Simulation summary

1. LaAu3Zn4 intermetallic (space group P4/mmm): r²SCAN E_form -0.5 eV atom⁻¹
2. TaFePd6 intermetallic (space group P4/mmm): r2SCAN with spin–orbit coupling magnetocrystalline anisotropy coefficient -0.51 MJ/m³, anisotropy energy E_ani -0.37 meV per magnetic atom
3. Ti2VPt intermetallic (space group P4/mmm): r²SCAN (remark: With all its spins parallel, the crystal lies 43 meV per spin above this order in r2SCAN, which is far more than in the model. So its spins don't follow the model, and none of these values can be relied on) mean local plus induced spin moment per V atom 1.14 μ_B
4. barium silver iridium fluoride (BaAg2IrF8) (space group P2/m), +4.5% equibiaxial strain in (100): HSE06 magnetic moment 0.1 Bohr magnetons per atom
5. platinum copper silicide (Pt2CuSi4) (space group Cc): r²SCAN plasma frequency 3.00 eV, root-mean-square Fermi velocity 5.00 ×10⁵ m/s, ρ·λ 30.2 ×10⁻¹⁶ Ω m², min. plasma freq. 2.58 eV, largest intraband plasma frequency 3.54 eV, ρλ product along the best axis 22.5 ×10⁻¹⁶ Ω m²
6. rubidium cadmium bismuth iodide (RbCdBiI6) (space group P312), under an applied pressure of 6 GPa: HSE06 calculated E_gap 3.2 eV
7. Y2ZnO4 (space group C2/m), interstitial O: r2SCAN with HSE06 band edges zero-phonon line energy E_ZPL for capture of an electron by the defect with charge -1 3.11 eV, d_FC (electron capture, initial charge state -1) 1.28 eV, mean energy of the phonons coupled to electron capture by a center of charge -1 44 meV, lower limit of the Huang-Rhys parameter for electron capture at q = -1 29.2, classical electron capture barrier ΔE_b (initial charge -1) 0.66 eV, vertical emission energy for radiative electron capture by the -1 state 1.84 eV
8. NiPd (space group C2/m): r²SCAN Ni local moment 0.97 μ_B, Pd local moment 0.26 μ_B